According to TM, Ba3ScO (space group #221) has a cell volume of 170.0 Å³, a number of atoms in the cell of 5 and a volume per atom of 33.99 Å³.
At the r2SCAN+rVV10 level, Co2Ir4GaAl (space group #123) shows a cell volume of 105.5 Å³, a number of formula units Z of 1 and a volume per atom of 13.19 Å³.
At the DFT-PBE level, CdGeNAs (space group #156) shows a conventional cell volume of 80.34 Å³, a number of atoms in the cell of 4 and a volume per atom of 20.08 Å³.
At the r2SCAN+rVV10 level, Ta16S33 (space group #160) shows a cell volume V (hexagonal axes) of 3000 Å³, a number of atoms in the cell of 147 and a volume per atom of 20.41 Å³.
At the EAM (force field) level, Zr9Pd11 (space group #87) shows a cell volume V (Z = 2) of 764.5 Å³ and a volume per atom of 19.11 Å³.
According to DFT-r2SCAN, LaZn3Ge (space group Cmcm) has a volume of the unit cell of 384.0 Å³ and a number of formula units Z of 4.
At the r2SCAN+U level, GdNi14O16 (space group P4/mmm) shows a unit cell volume (31 atoms) of 301.6 Å³.
At the BLYP level, YPb2 (space group #191) shows a conventional cell volume of 97.44 Å³ and a number of atoms in the cell of 3.
At the MACE-MPA-0 (machine-learned potential) level, Cd2Nb2O7 (cadmium pyroniobate) (space group #227) shows a unit cell volume (88 atoms) of 1183 Å³ and a volume per atom of 13.44 Å³.
According to MACE-MPA-0 (machine-learned potential), orthorhombic ZnSiN2 (space group Pna21) has a volume of the unit cell of 170.1 Å³ and a number of formula units Z of 4.
At the DFT-r2SCAN level, ZrMnIr (space group #74) shows a unit cell volume (12 atoms) of 195.7 Å³ and a volume per atom of 16.31 Å³.
At the DFT (LDA) level, Al3BAs4 (space group R3m) shows a unit cell volume (hexagonal axes) of 485.7 Å³ and a number of atoms in the cell of 24.
At the DFT (LDA) level, TiTaNi2Al2Si2 (space group #25) shows a unit cell volume of 105.4 Å³, a number of atoms in the cell of 8 and a volume per atom of 13.18 Å³.
According to DFT-r2SCAN, KNaSn2Bi2 (space group P63mc) has a volume of the conventional unit cell of 431.8 Å³ and a number of formula units Z of 2.
At the r2SCAN+rVV10 level, RbIrTe2 (space group #166) shows a cell volume V (hexagonal axes, Z = 3) of 346.8 Å³.
According to DFT-PBE, CsPbI3 (space group I4/mcm) has a volume of the unit cell (Z = 4) of 1017 Å³ and a volume per atom of 50.87 Å³.
At the DFT-r2SCAN level, La2Au3Ga2 (space group #63) shows a cell volume of 636.4 Å³ and a number of atoms in the cell of 28.
According to DFT-PBEsol, Ru2CuAl4 (space group R-3m) has a cell volume V (hexagonal axes, Z = 3) of 296.8 Å³.
At the HSEsol level, SrCd15Zn8Se16S8 (space group #1) shows a cell volume (Z = 1) of 1204 Å³.
At the DFT-r2SCAN level, CaMgAg4 (space group Cmmm) shows a conventional cell volume (12 atoms) of 251.3 Å³.
At the DFT-r2SCAN level, La2Re2O7 (space group #227) shows a volume of the conventional unit cell of 1184 Å³, a number of formula units Z of 8 and a volume per atom of 13.46 Å³.
At the SevenNet-0 (machine-learned potential) level, Mg3As2O8 (space group #14) shows a conventional cell volume (26 atoms) of 361.1 Å³.
At the DFT-r2SCAN level, SiAs2O7 (space group P63/m) shows a cell volume (Z = 2) of 257.6 Å³ and a volume per atom of 12.88 Å³.
According to DFT-PBEsol, HfZrC2 (space group #123) has a unit cell volume of 49.92 Å³ and a number of formula units Z of 1.